DFT results

formula & space group & system & method & single-grain lattice thermal conductivity κl (a axis, 100 nm grain) [W/mK] & κL along b in a single 100 nm grain [W/mK] & phonon thermal conductivity in the c direction inside one 100 nm grain [W/mK] \\
\hline
β-CeZnPO & - & at 600 K & r²SCAN & 2.9 & 2.9 & 1.6 \\
Sr2Cu3O4Cl2 & I4/mmm & at 300 K & r²SCAN & 4.4 & 4.4 & 0.94 \\
rhombohedral B2 Ni1 O6 Si1 & R-3, rhombohedral & at 300 K & r2SCAN+U & 16 & 16 & 10 \\
hexagonal Cs2 Mo3 O12 Se1 & P63, hexagonal & at 300 K & r²SCAN & 1.2 & 1.2 & 0.50 \\